DFT results

crystal; symmetry; functional; FM stabilisation energy against the most favourable competing order [meV per magnetic atom]
monoclinic FeTa2Te6; C2/m, No. 12; r2SCAN+rVV10; -35